{"compound": "Pb₃S₃Se₂Zn₂", "space_group": "Cm, #8", "method": "GGA-PBEsol", "cell volume V (20 atoms) [Å³]": 525.2}
{"compound": "lanthanum hexaboride", "space_group": "Pm3̄m, #221", "method": "PET-OMat-S (machine-learned potential)", "cell volume V [Å³]": 71.73, "number of formula units Z": 1}
{"compound": "Al₂Na₂OSe₃", "space_group": "C2, #5", "method": "r²SCAN+D4", "cell volume V (16 atoms) [Å³]": 347.3}
{"compound": "Al₃LuO₆", "space_group": "R3, #146", "method": "r²SCAN", "cell volume V (hexagonal axes) [Å³]": 285.4, "number of atoms in the cell": 30}